[PBEsol+DMFT] V2GaSi (P6_3/mmc, hexagonal): coefficient of the T-linear term in the electronic heat capacity = 12.704 mJ/(mol K²)
[PBEsol+DMFT] HfCo2ZnGe2 (P-3m1): coefficient of the T-linear term in the electronic heat capacity = 16.614 mJ/(mol K²)
[PBEsol+DMFT] TaCoIr (P6_3/mmc, hexagonal): coefficient of the T-linear term in the electronic heat capacity = 6.024 mJ/(mol K²)
[PBEsol+DMFT] Pt2Ni3Al5 (P4/mmm, tetragonal), (110) face, 8.3 Å thick: coefficient of the T-linear term in the electronic heat capacity = 10.39 mJ/(mol K²)
[PBEsol+DMFT] VMnFeIn (F-43m, cubic), same cell size and shape as VMnFeAl: coefficient of the T-linear term in the electronic heat capacity = 21.964 mJ/(mol K²)
[PBEsol+DMFT] CoAl2 (Fddd, orthorhombic): coefficient of the T-linear term in the electronic heat capacity = 5.109 mJ/(mol K²)
[PBEsol+DMFT] Ru2RhNi2Ga5 (R-3m, rhombohedral), +1% axial strain in the [0001] direction: coefficient of the T-linear term in the electronic heat capacity = 10.25 mJ/(mol K²)
[PBEsol+DMFT] Ba2PtFeZn6 (Fm-3m, cubic), at a pressure of 8 GPa: coefficient of the T-linear term in the electronic heat capacity = 14.34 mJ/(mol K²)
[PBEsol+DMFT] Ta2VCN2 (Cm), on the lattice of Ta2NbCN2: coefficient of the T-linear term in the electronic heat capacity = 10.338 mJ/(mol K²)
[PBEsol+DMFT] Ta2NbAsP2 (Amm2): coefficient of the T-linear term in the electronic heat capacity = 2.580 mJ/(mol K²)
[PBEsol+DMFT] Ti6ZnBi2 (P-62m), on the lattice of Zr6ZnBi2: coefficient of the T-linear term in the electronic heat capacity = 28.719 mJ/(mol K²)
[PBEsol+DMFT] fluorite-type CoSi2 (Fm-3m), -2% uniaxial strain along [111]: coefficient of the T-linear term in the electronic heat capacity = 2.571 mJ/(mol K²) [measured: unstrained CoSi2 (Fm-3m): Sommerfeld coefficient 3.69 mJ/(mol K²) (low-temperature specific heat)]